Computed values

- RbPb2UBr8 in P2/m: r2SCAN+U cell volume per atom 39 Å^3/atom